{"compound": "InMoSe2", "space_group": "P63/mmc, #194", "system": "spin-orbit: if heavy", "method": "linear response in r2SCAN", "EPC constant λ (r2SCAN, SOC-corrected where applicable)": 1.25}